* AuZn3 in Pm-3m: MACE-MPA-0 (machine-learned potential) cell volume 61.44 Å³, number of formula units Z 1, volume per atom 15.36 Å³
* silver gallium ditelluride in P21/c: PBEsol unit cell volume (Z = 4) 461.3 Å³
* Co4F15 in P2/m: r2SCAN+U unit cell volume (Z = 1) 312.6 Å³, volume per atom 16.45 Å³
* B33 PdZr: PBEsol unit cell volume 148.2 Å³, number of formula units Z 4, volume per atom 18.52 Å³
* Na3LiCl4 in Pm-3m: r2SCAN cell volume 165.6 Å³, number of atoms in the cell 8, volume per atom 20.70 Å³
* In6BAs7 in R3m: GFN1-xTB (tight binding) cell volume (hexagonal axes, Z = 3) 1087 Å³, volume per atom 25.88 Å³
* Ba2BiI4Rb3 in P2/m: r2SCAN unit cell volume (20 atoms) 997.2 Å³
* Ba7La in Fm-3m: r2SCAN unit cell volume 1972 Å³, number of atoms in the cell 32, volume per atom 61.62 Å³